With DFT-r2SCAN, we obtain for MnCaSi (P4/nmm) an average QTAIM atomic volume of Ca of 14.9 Å^3, an average QTAIM atomic volume of Mn of 14.8 Å^3 and an average QTAIM atomic volume of Si of 32.5 Å^3.

Calculations on a neutral Hf vacancy in InHf3N2 (P63/mmc) (site 4f at 1/3 2/3 0.13, Hf-rich) with DFT-r2SCAN yield a formation energy before relaxation of 2.93 eV.

With DFT-r2SCAN, we obtain for Pd₃Ni₃Mn₂ (Pmmm) a total magnetic moment per atom of 1.36 μ_B/atom.

With DFT-r2SCAN, we obtain for TiCrRuAl (F-43m) a ratio of bulk to shear moduli (K/G) of 1.58, a longitudinal sound velocity of 7.01 km s⁻¹, a shear-wave speed c_s of 4.11 km s⁻¹, a mean sound speed of 4.55 km s⁻¹, a Debye characteristic temperature of 560 K and a κ_min of 1.4 W/(m K).

Calculations on V₂BaCs₂O₇ (R3̄m) with DFT-r2SCAN yield a V–O nearest-neighbor distance of 1.69 Å, a Ba–O nearest-neighbor distance of 2.64 Å and a Cs–O nearest-neighbor distance of 3.31 Å.

Calculations on P on S's site in NbS3-I (P-1) (site 2i at 0.04 0.13 0.84) with r²SCAN+rVV10 with HSE06 band edges yield a number of unpaired electrons per defect of charge +1 of 0.00, a number of unpaired electrons per defect of charge 0 of 1 and a number of unpaired electrons per defect of charge -1 of 0.00.

With DFT-r2SCAN, we obtain for AlPd₅Hf (P4/mmm) a Hf 5d contribution to N(E_F) in states per eV per Hf atom of 0.29, a Pd 4d contribution to N(E_F) in states per eV per Pd atom of 0.054 and an Al 3p contribution to N(E_F) in states per eV per Al atom of 0.20.

Calculations on Fe₃Cl₈ (C2/m) with DFT-HSE06 yield a largest unsigned sphere-projected magnetic moment among iron sites of 3.88 μB and a largest unsigned sphere-projected magnetic moment among chlorine sites of 0.19 μB.

With r²SCAN+rVV10, we obtain for Cs2LiAgCl4 (P4mm) an electric field gradient V_zz at Li of -0.03 ×10²¹ V/m², a η_Q(Li) of 0.00, a magnitude of C_Q(Li) of 0.029 MHz, a highest ν_NQR(Li) of 0.014 MHz, an electric field gradient V_zz at Ag of -2.20 ×10²¹ V/m² and a η_Q(Ag) of 0.00.

Calculations on Y₃CeNa₄S₈ (R3̄m) with DFT-r2SCAN yield an energy above the ground-state hull of 6 meV/atom, a cohesive energy (E_coh) of 4.89 eV per atom and a ρ_calc of 3.38 g/cc.

Calculations on SnTi₆Pb₂Sr₃O₁₈ (Cm) with r²SCAN, at 0 K, by one route yield a spontaneous polarization P_s of 110.4 μC cm⁻².

With DFT-PBEsol, we obtain for In₆AuAgLa₂ (P4mm) (1/1 superlattice) a bulk modulus B of 71 GPa.

Calculations on Ca₇Ge₃N₂ (Cmmm) with DFT-r2SCAN yield an optical absorption per unit volume of a small spherical particle in water between 400 and 700 nm of 12 μm²/μm³ and an optical absorption per unit volume of a small spherical particle in water between 700 and 1350 nm of 3.1 μm²/μm³.

Calculations on P-3m1 Sm2O2S(01-11) on R-3m RbLaO2(10-14) with r²SCAN+rVV10 with HSE06 band edges (remark: 4f levels left out) yield a band offset VBM(Sm₂O₂S) − VBM(RbLaO₂) of 0.439 eV and a band offset CBM(Sm₂O₂S) − CBM(RbLaO₂) of -0.374 eV.

Calculations on the Zr(0001)/LaCu₂(0001) interface with r²SCAN+rVV10 yield an ideal work of separation (W_sep) of 3.46 J/m^2, a shortest interatomic distance across the interface of 2.56 Å and a contact potential difference Φ(Zr) − Φ(LaCu₂) of 0.05 eV.

With DFT-r2SCAN, we obtain for YbP₅ (P2₁/m) an Yb 5d electron count per atom (filled states) of 1.9, an Yb 4f electron count per atom (filled states) of 13.5, a centroid of the occupied Yb 4f PDOS (E_F = 0) of -0.99 eV, a P 3p electron count per atom (filled states) of 3.4 and a centroid of the occupied P 3p PDOS (E_F = 0) of -3.84 eV.